Within r2SCAN with HSE06 band edges, lithium incorporated on the zinc sublattice in zinc gallium selenide in P-42m (remark: further charges may be stable) is found to have an unpaired electron count at charge 0 of 1 and an unpaired electron count at charge -1 of 0.00.
Mg2PdPt9 in P4/mmm was studied in DFT-r2SCAN, where its absorption cross section per unit volume of a small sphere in water from 400 to 700 nm equals 15 μm²/μm³ and its absorption cross section per unit volume of a small sphere in water from 700 to 1350 nm equals 2.6 μm²/μm³.
Phosphorus incorporated on the oxygen sublattice in MgH6Cu3O6Cl2 in P-3m1 (1/18 substitution) was studied in DFT-HSE06, where its ΔE_sub equals 4.95 eV.
Within r2SCAN+rVV10 with HSE06 band edges, the hydrogen interstitial in ordered Hg0.5Zn0.5Se in I-42d is found to have a (+/0) level relative to the valence band maximum of 1.00 eV and a donor ionization energy (+/0) of 0.00 eV.